{"compound": "Sn2Pb2S3Se", "space_group": "Cm", "method": "GGA-PBEsol", "mean interatomic distance between lead and its 6 nearest neighbouring atoms [Å]": 2.964, "mean interatomic distance between tin and its 6 nearest neighbouring atoms [Å]": 2.911}